Compound & Space group & System & Method & Remark & Result \\
\hline
AlGaN2(010) deposited on NiSi(011) & - & - & r2SCAN+rVV10 & this method missed its lab check & electronic contribution to the film's out-of-plane dielectric constant 4.75 \\
VAu4 & I4/m & - & DFT-r2SCAN & - & mean force-constant self-term for V 96 N/m; mean force-constant self-term for Au 110 N/m \\
Ba2OsO5(OH) & Cm & - & DFT-HSE06 & - & calculated electronic band gap 1.49 eV \\
C14H4N4F6 & P-1 & - & r2SCAN+rVV10 & - & average QTAIM atomic volume of C 8.0 Å^3; average QTAIM atomic volume of H 5.8 Å^3; average QTAIM atomic volume of N 15.9 Å^3; average QTAIM atomic volume of F 15.2 Å^3 \\
MgRuO4 & P2/c & - & DFT-r2SCAN & - & Δa/a0 in percent at a ΔV/V0 of 1% 0.45; percent change in lattice parameter b per 1% change in volume 0.32; percent expansion of the c axis for 1% volume expansion 0.24 \\
Zr2NiRh & P21/m & - & DFT-r2SCAN & - & bulk modulus 156 GPa \\
Mg3ZnO4 & P4/mmm & nitrogen atom occupying an oxygen lattice site, Wyckoff 1d, x = 0.5, y = 0.5, z = 0.5, most favourable chemical potentials for this defect & r2SCAN with HSE06 band edges & - & formation energy (EF = Eg/2) 2.05 eV \\
rock-salt ScSb & Fm-3m & interstitial H & r2SCAN+rVV10 & - & single-atom hydrogen binding energy in the host -0.99 eV; relaxation volume of one H interstitial 1.5 Å^3; Δμ_tot of the cell upon incorporation of a single H atom 0.00 μB \\
Sr2Bi2O7 & Imma & fluorine atom occupying an oxygen lattice site, 8h site at (0, 0.09, 0.27), in equilibrium with the host's decomposition products & r2SCAN with HSE06 band edges & further charges may be stable & formation energy at the VBM for charge state +1 -1.37 eV; formation energy at the VBM for charge state -1 2.50 eV \\
DyPaS4 & P2/m & - & DFT-HSE06 & 4f levels left out & calculated electronic band gap 2.39 eV \\
LiGdSeS & R3m & - & DFT-r2SCAN & - & B/G 1.90; longitudinal wave velocity 3.88 km s⁻¹; sound velocity vT (shear mode) 2.16 km s⁻¹; average acoustic velocity 2.40 km s⁻¹; Debye temperature 254 K; theoretical minimum κL 0.58 W/m·K \\
AcMgGeCl & R-3m & - & r2SCAN+rVV10 & - & valence-band separation Ev1 − Ev2 0.00 eV \\